Computed values

Q: What does RPBE give for ilmenite-type NiTiO₃?
A: The conventional cell volume (hexagonal axes) is 316.5 Å³ and the number of formula units Z is 6.

Q: What does r2SCAN meta-GGA give for Cu₇₂Si₂₃Bi (space group P6̄m2)?
A: The conventional cell volume is 1134 Å³ and the number of formula units Z is 1.

Q: What does r2SCAN meta-GGA give for Pb5TeSe4 (space group P-1)?
A: The conventional cell volume is 305.0 Å³, the number of formula units Z is 1 and the volume per atom is 30.50 Å³.

Task: estimate the rev-vdW-DF2 result for RbKAuAs (space group P21/m).
Answer: conventional cell volume (8 atoms) 248.5 Å³

Task: estimate the r2SCAN meta-GGA result for Tc2Ir7C (space group P3m1).
Answer: conventional cell volume 133.3 Å³, number of atoms in the cell 10 and volume per atom 13.33 Å³

Q: What does HSE06 hybrid DFT give for Cd₄HgS₄Te (space group Imm2)?
A: The conventional cell volume (20 atoms) is 547.2 Å³.

Q: What does PET-OMat-S+D3(BJ) (machine-learned potential) give for InGaS₂ (space group P6̄m2)?
A: The conventional cell volume (8 atoms) is 189.3 Å³.

Q: What does r2SCAN+rVV10 give for LuSI (space group R3̄m)?
A: The conventional cell volume (hexagonal axes, 18 atoms) is 533.7 Å³.